DFT results

compound; symmetry; theory; remark; result
intermetallic Ca2CoPt3; R-3m; hybrid DFT (HSE06); not the ground state; "second-order elastic constant C13 67.13 GPa; second-order elastic constant C33 208.9 GPa; second-order elastic constant C44 43.35 GPa; maximum site-projected spin moment 2.022 μ_B; Voigt-Reuss-Hill Poisson ratio ν_VRH 0.304; v_L (polycrystal) 4.177 km s⁻¹"
potassium indium iodide (KInI3); R3; DFT (PBEsol); -; "second-order elastic constant C13 11.72 GPa; second-order elastic constant C33 14.99 GPa; second-order elastic constant C44 7.48 GPa; Voigt-Reuss-Hill Poisson ratio ν_VRH 0.347; v_L (polycrystal) 2.235 km s⁻¹; aggregate shear-wave velocity V_S 1.083 km s⁻¹"
intermetallic TiAgZnCd; P4mm; DFT (PBEsol); -; "second-order elastic constant C13 93.84 GPa; second-order elastic constant C33 140.3 GPa; second-order elastic constant C44 66.69 GPa; orientationally averaged unscreened plasma frequency 4.781 eV; bare in-plane plasma frequency ω_p,ab 5.215 eV; ω_p ∥ c 3.769 eV"
intermetallic Ta2CrMn; P4/mmm; DFT (PBEsol); -; "second-order elastic constant C13 149.7 GPa; second-order elastic constant C33 444.0 GPa; second-order elastic constant C44 73.55 GPa; Voigt-Reuss-Hill Poisson ratio ν_VRH 0.329; v_L (polycrystal) 5.217 km s⁻¹; aggregate shear-wave velocity V_S 2.634 km s⁻¹"
ordered CdSe0.8Te0.2; I-4; DFT (PBEsol); -; "second-order elastic constant C13 43.76 GPa; second-order elastic constant C33 61.30 GPa; second-order elastic constant C44 21.81 GPa; Voigt-Reuss-Hill Poisson ratio ν_VRH 0.362; v_L (polycrystal) 3.495 km s⁻¹; aggregate shear-wave velocity V_S 1.627 km s⁻¹"
cadmium hafnium nitride (CdHfN2); P3m1; DFT (PBEsol); -; "second-order elastic constant C13 101.9 GPa; second-order elastic constant C33 343.5 GPa; second-order elastic constant C44 25.94 GPa; Voigt-Reuss-Hill Poisson ratio ν_VRH 0.346; v_L (polycrystal) 5.164 km s⁻¹; aggregate shear-wave velocity V_S 2.506 km s⁻¹"
intermetallic NbRhAl2; P4/mmm; DFT (r2SCAN); -; "second-order elastic constant C13 134.0 GPa; second-order elastic constant C33 237.0 GPa; second-order elastic constant C44 129.2 GPa; Voigt-Reuss-Hill Poisson ratio ν_VRH 0.277; v_L (polycrystal) 6.580 km s⁻¹; aggregate shear-wave velocity V_S 3.652 km s⁻¹"
BaTa2O6; P-31m; DFT (r2SCAN); -; "second-order elastic constant C13 51.86 GPa; second-order elastic constant C33 95.55 GPa; second-order elastic constant C44 31.54 GPa; Voigt-Reuss-Hill Poisson ratio ν_VRH 0.321; v_L (polycrystal) 4.639 km s⁻¹; aggregate shear-wave velocity V_S 2.382 km s⁻¹"